Simulation summary

Task: estimate the r²SCAN, intrinsic part, bands filled at 300 K result for rock-salt YSb.
Answer: spin Hall conductivity in r2SCAN with the spin along its own flow 0 ħ/e S/cm and spin Hall conductivity in r2SCAN 63 ħ/e S/cm